Simulation summary

According to r2SCAN+U, CsAgMnO₃ (space group P2₁/m, #11) has a total magnetic moment per formula unit of 0.00 μB. At the r2SCAN level, BiWO₃ (space group Pm-3m, #221) (remark: the magnetic order is undecided) shows a total magnetic moment per formula unit of 0.00 μB. At the r2SCAN+rVV10 level, CsCuSnBr6 (space group P1) shows a total magnetic moment per formula unit of 0.00 μB. At the r2SCAN level, rock-salt PbSe shows a total magnetic moment per formula unit of 0.00 μB. At the r2SCAN level, Sc₃IrZn₂ (space group Cmmm, #65) shows a total magnetic moment per formula unit of 0.00 μB. At the r2SCAN level, CsRbLa2Th2Ti2O12 (space group P-4) shows a total magnetic moment per formula unit of 0.00 μB. According to r2SCAN, Mn₂Au₄Ag₃ (space group C2/m, #12) (remark: another spin order may be lower) has a total magnetic moment per formula unit of 8.88 μB. At the r2SCAN+D3 level, CaNd₂Te₈Se₂ (space group P-4m2, #115) (remark: 4f moments left out) shows a total magnetic moment per formula unit of 0.00 μB. At the r2SCAN level, TiVGe (space group I4/mmm, #139) shows a total magnetic moment per formula unit of 0.00 μB. According to r2SCAN+rVV10, LaTi₃Bi₄ (space group Fmmm, #69) has a total magnetic moment per formula unit of 0.00 μB. At the r2SCAN level, ErPdSn (space group P-62m, #189) (remark: 4f moments left out) shows a total magnetic moment per formula unit of 0.00 μB. At the PBE level, Co3Pd (space group P4/mmm) (remark: another spin order may be lower) shows a total magnetic moment per formula unit of 5.40 μB. At the r2SCAN level, Fe₅Pt₄Pd (space group Pmmm, #47) (remark: another spin order may be lower) shows a total magnetic moment per formula unit of 18.03 μB. At the WC level, CoPtNi (space group P3m1, #156) (remark: another spin order may be lower) shows a total magnetic moment per formula unit of 2.73 μB. At the r2SCAN level, Sr₃AgVO₆ (space group R-3c, #167) shows a total magnetic moment per formula unit of 0.01 μB. At the r2SCAN level, Y₂ZnFe₃ (space group R-3m, #166) (remark: another spin order may be lower) shows a total magnetic moment per formula unit of 5.51 μB.